Cs$_{3}$U$_{2}$NpS$_{9}$ (P$\bar{3}$m1) by r2SCAN+rVV10 -> energy above the convex hull 0.0 meV/atom, energy of cohesion 4.77 eV atom⁻¹, ρ 5.44 g/cm3, energy of formation including the spin-orbit interaction -1.649 eV atom⁻¹
C$_{8}$H$_{2}$Br$_{4}$S$_{2}$ (C2/c) by r2SCAN+rVV10 -> energy above the convex hull 274 meV/atom, energy of cohesion 4.71 eV atom⁻¹, ρ 2.89 g/cm3
K$_{3}$Zn$_{2}$MnF$_{9}$ (P4/mmm) by r2SCAN+U -> energy above the convex hull 3 meV/atom, ρ 3.81 g/cm3
Cu$_{2}$CoF$_{6}$ (C2/m) by r2SCAN+U -> energy above the convex hull 70 meV/atom, ρ 4.60 g/cm3
Rb$_{2}$HgO (Cm) by r2SCAN+rVV10 -> energy above the convex hull 75 meV/atom, energy of cohesion 2.12 eV atom⁻¹, ρ 5.14 g/cm3, energy of formation including the spin-orbit interaction -0.808 eV atom⁻¹
Hf2ON2 (P1) by r2SCAN -> energy above the convex hull 2 meV/atom, energy of cohesion 7.49 eV atom⁻¹, ρ 10.49 g/cm3, energy of formation including the spin-orbit interaction -2.461 eV atom⁻¹
C$_{14}$H$_{19}$ClO (P2$_{1}$/m) by r2SCAN+rVV10 -> energy above the convex hull 111 meV/atom, energy of cohesion 4.65 eV atom⁻¹, ρ 1.29 g/cm3
FeGa$_{2}$(PO$_{4}$)$_{3}$ (C2) by r2SCAN+U -> energy above the convex hull 6 meV/atom, ρ 3.37 g/cm3
Fe2OF2 (C2/c) by r2SCAN+U -> energy above the convex hull 43 meV/atom, ρ 4.69 g/cm3
cobalt trifluoride (P4/mbm) by r2SCAN+U -> energy above the convex hull 18 meV/atom, ρ 3.48 g/cm3 [observed: CoF3 (hexagonal, R-3c): density 3.88 g/cm³]
Ba$_{6}$La$_{2}$Ga$_{4}$O$_{15}$ (Cc) by r2SCAN -> energy above the convex hull 0.0 meV/atom, energy of cohesion 5.57 eV atom⁻¹, ρ 6.23 g/cm3
Li$_{2}$NiBr$_{4}$ (Cmmm) by r2SCAN+U -> energy above the convex hull 9 meV/atom, ρ 4.11 g/cm3
Mg$_{6}$ZnCoO$_{8}$ (P4/mmm) by r2SCAN+U -> energy above the convex hull 14 meV/atom, ρ 4.39 g/cm3
KCeVCl$_{6}$ (P$\bar{3}$1c) by r2SCAN+U+rVV10 -> energy above the convex hull 61 meV/atom, ρ 2.78 g/cm3
Na(O$_{2}$)$_{2}$ (P4/mbm) by r2SCAN -> energy above the convex hull 0.0 meV/atom, energy of cohesion 3.02 eV atom⁻¹, ρ 2.26 g/cm3
CsCeSeS (P$\bar{6}$m2) by r2SCAN+rVV10 -> energy above the convex hull 3 meV/atom, energy of cohesion 4.80 eV atom⁻¹, ρ 4.82 g/cm3